Calculated properties

Hf3Au4Si2 (P-62m) | HSE06 hybrid DFT | theoretical band-gap energy: 0.00 eV
C26H18Se2 (P-1), at a pressure of 4 GPa | r²SCAN+rVV10 | theoretical band-gap energy: 1.84 eV
Cs2Tl3Bi (C2/c) | r2SCAN meta-GGA | theoretical band-gap energy: 0.00 eV
SbOSe (C2/m) | r²SCAN+rVV10 | theoretical band-gap energy: 0.29 eV
RbKFeCl4 (P21) | HSE06 hybrid DFT | theoretical band-gap energy: 3.69 eV
C28H16Cu2F8N2O10 (P-1) | r²SCAN+rVV10 | theoretical band-gap energy: 1.80 eV
CePrGeBr2 (P3m1) | HSE06 hybrid DFT (remark: 4f levels left out) | theoretical band-gap energy: 0.56 eV
Cs2B12Br12 (R-3) | HSE06 hybrid DFT | theoretical band-gap energy: 3.88 eV
ordered Sc0.5Ga0.5N (P1) | DD-r²SCANH | theoretical band-gap energy: 4.27 eV
LiLaPH (P4/nmm) | HSE06 hybrid DFT | theoretical band-gap energy: 0.94 eV
Zr4Ni (I4/m) | GGA-PBEsol | theoretical band-gap energy: 0.00 eV
Sr2SnBiP (P21/m) | HSE06 hybrid DFT | theoretical band-gap energy: 0.59 eV